| Compound | Symmetry | Method | Remark | Result |
|---|---|---|---|---|
| Ta3As | I-4 | PET-MAD-S 1.6 (machine-learned potential) | - | cell volume V (Z = 8) 546.9 Å³ |
| NpTl2O4 | I4/mmm | r2SCAN | - | cell volume V (Z = 2) 260.7 Å³; volume per atom 18.62 Å³ |
| Co5Zr | F-43m | HSEsol | doubtful | cell volume V (Z = 4) 305.2 Å³; volume per atom 12.72 Å³ |
| SnAgSc | P63mc | PBEsol | - | cell volume V (6 atoms) 124.8 Å³ |
| InI | Cmcm | r2SCANh | - | cell volume V 306.1 Å³; number of formula units Z 4 |
| RhPtAl2 | P4/mmm | SCAN | - | cell volume V 53.66 Å³; number of formula units Z 1; volume per atom 13.41 Å³ |
| WSc2O6 | P21/c | r2SCAN | - | cell volume V (36 atoms) 405.4 Å³; volume per atom 11.26 Å³ |
| NbAuS2 | P63/mmc | r2SCAN | - | cell volume V 150.4 Å³; number of formula units Z 2 |
| LiNCO | R3m | PET-OMAD-S (machine-learned potential) | - | cell volume V (hexagonal axes, 12 atoms) 128.8 Å³ |
| GeSb2Se4 | R3m | rev-vdW-DF2 | - | cell volume V (hexagonal axes, 21 atoms) 546.9 Å³ |
| Pb3C2Ge | I-4m2 | LDA | - | cell volume V 244.5 Å³; number of formula units Z 2; volume per atom 20.37 Å³ |
| CuAu-I ordered InGaAs2 | P-4m2 | LDA | - | cell volume V (4 atoms) 99.42 Å³ |
| Cr4MgCu2S8 | R-3m | r2SCAN | - | cell volume V (hexagonal axes, 45 atoms) 756.4 Å³ |
| Rb2Mg2AsBi | P4mm | PBEsol | - | cell volume V (6 atoms) 189.3 Å³ |
| CsK2Cu3As2 | R-3m | PBEsol | - | cell volume V (hexagonal axes) 600.1 Å³; number of atoms in the cell 24 |
| γ-Ca3P2O8 | - | r2SCAN | - | cell volume V (hexagonal axes) 443.8 Å³; number of formula units Z 3; volume per atom 11.38 Å³ |